We ran r²SCAN on BaSrTi$_2$O$_6$ (barium strontium titanium oxide) (space group Cm, No. 8) and found that its density is 5.55 g/cm³, its energy above competing phases is 2 meV/atom and its cohesive energy is 6.45 eV/atom.

When ThIrGe (thorium iridium germanide) (space group P-62m, No. 189) is calculated with r²SCAN, the density is 13.34 g/cm³, the energy above competing phases is 3 meV/atom, the cohesive energy is 6.62 eV/atom and the states at Fermi level is 0.19 per eV per atom.

When FePd2Au (space group P4/mmm) is calculated with r²SCAN, the density is 12.88 g/cm³, the cohesive energy is 4.21 eV/atom and the states at Fermi level is 0.35 per eV per atom.

We ran r²SCAN on AgSO4 (space group C2/c) and found that its density is 4.04 g/cm³, its energy above competing phases is -16 meV/atom and its cohesive energy is 3.87 eV/atom.